{"compound": "WP₄O₁₃", "space_group": "No. 2", "method": "r2SCAN+rVV10", "unit-cell volume (Z = 2) [Å³]": 452.5}
{"compound": "RuCe₂CN₂", "space_group": "No. 71", "method": "r2SCAN", "cell volume (12 atoms) [Å³]": 169.2}
{"compound": "La-Zn-Cu compound La₂Zn₂Cu", "space_group": "No. 12", "method": "r2SCAN", "cell volume (Z = 4) [Å³]": 463.5}
{"compound": "SbCrO₃", "space_group": "No. 161", "method": "vdW-DF-cx", "unit cell volume (hexagonal axes, 30 atoms) [Å³]": 348.6}
{"compound": "Nb-Mo compound Nb₂Mo", "space_group": "No. 139", "method": "r2SCAN", "unit cell volume (6 atoms) [Å³]": 102.7, "volume per atom [Å³]": 17.12}
{"compound": "BaW2O6", "space_group": "C2/m", "method": "PBEsol", "unit cell volume (Z = 2) [Å³]": 268.3}
{"compound": "lithium cobalt nickel silicide LiCo₃Ni₄Si₁₄", "space_group": "No. 71", "method": "r2SCAN", "unit cell volume [Å³]": 543.0, "number of formula units Z": 2, "volume per atom [Å³]": 12.34}
{"compound": "hexagonal CdTe", "method": "PBE", "conventional cell volume (Z = 2) [Å³]": 145.1}